Crystal & Symmetry & Method & Result \\
\hline
TaIr₂In & I4/mmm, no. 139 & LDA & unit cell volume (8 atoms) 126.2 Å³ \\
rock-salt CaTe & Fm-3m & LDA & unit cell volume 242.1 Å³; number of formula units Z 4 \\